Computed values

PtSiGe [#131] by DFT-r2SCAN (remark: doubtful) => relative energy E_rel (reference: P4/nmm ordering) 44.40 meV atom⁻¹